First-principles data

With vdW-DF, we obtain for rhombohedral SrNiAu2 [R3m] (remark: doubtful: it includes the strain energy of another functional's geometry) a ΔE_f of -0.36 eV/atom.
Calculations on orthorhombic Ni3Zn3Ga2 [Pmmm] with PBEsol+DMFT yield a maximum dynamically screened moment of a d shell in the paramagnetic state of 0.063 Bohr magnetons, a largest instantaneous d-shell moment m_inst of 0.941 Bohr magnetons and a quasiparticle mass enhancement factor m*/m_b of 1.203.